Computed values

Cr₂CoNi₉ in #123
functional: r²SCAN
avg. Bader vol. (Cr): 9.8 Å^3
avg. Bader vol. (Co): 10.3 Å^3
avg. Bader vol. (Ni): 11.3 Å^3

URh2B2C in I4/mmm
functional: r²SCAN
magnitude of the U spin magnetic moment with spin-orbit coupling: 1.81 μB

Au₄Ga₂Bi₃ in #12
functional: r²SCAN
unscreened intraband plasma energy: 5.84 eV
lowest of the three principal unscreened plasma energies: 5.50 eV
lowest-energy plasmon: 11.07 eV
plasmonic figure of merit −ε′/ε″ at 633 nm: 0.71
solar absorptance at zero transmittance: 24 %
light transmittance τv of a 10 nm layer: 15 %

BaAu2AlSe4 in I222
functional: r2SCAN+rVV10
avg. Bader vol. (Ba): 26.3 Å^3
avg. Bader vol. (Au): 24.1 Å^3
avg. Bader vol. (Al): 6.1 Å^3
avg. Bader vol. (Se): 31.3 Å^3

Sn₅Sb₆ in #166
functional: r2SCAN, from the Fermi surface
mean plasma frequency: 5.44 eV

CaYAuZn in #99
functional: r²SCAN
plasma frequency: 4.22 eV
root-mean-square Fermi velocity: 5.29 ×10⁵ m/s
resistivity–mean free path product (ρλ): 15.4 ×10⁻¹⁶ Ω m²
smallest intraband plasma frequency: 3.56 eV
max. plasma freq.: 4.51 eV
figure of merit ρλ along the optimal transport axis: 13.9 ×10⁻¹⁶ Ω m²

YScIrCu in #216
functional: r²SCAN
imaginary part of the interband dielectric function at 3 eV: 8.5
imaginary part of the interband dielectric function at 5 eV: 13

ordered GaSe₀.₇₅S₀.₂₅ in #26
functional: r2SCAN-L
remark: doubtful: it includes the strain energy of another functional's geometry
formation enthalpy: -0.68 eV per atom